Computed values

r2SCAN+rVV10 shifted to the HSE06 gap predicts that Hg2GeSe4 (I-4, no. 82) has a long-wavelength index of refraction of 3.00, an electronic contribution to the dielectric constant of 9.01, a RI at 589 nm of 3.39, a Δn (long-wavelength limit) of 0.085, a birefringence (λ = 589 nm) of 0.112 and a direct optical absorption onset E_onset at 1 μm⁻¹ of 1.29 eV.
r2SCAN gives MgRh2B (Pmma) a DOS at E_F of 0.30 per eV per atom.
r2SCAN predicts that MgAuZn (Cmcm) has an orbital-resolved DOS at E_F for Au 5d (eV⁻¹ per Au atom) of 0.039 and an orbital-resolved DOS at E_F for Zn 3d (eV⁻¹ per Zn atom) of 0.006.
r2SCAN gives the strontium copper fluoride SrCu2F8 (I-4, no. 82) a C11 of 55.4 GPa, a C12 of 33.3 GPa, a C13 of 28.1 GPa, a C33 of 41.2 GPa, a C44 of 8.7 GPa and a C66 of 12.6 GPa.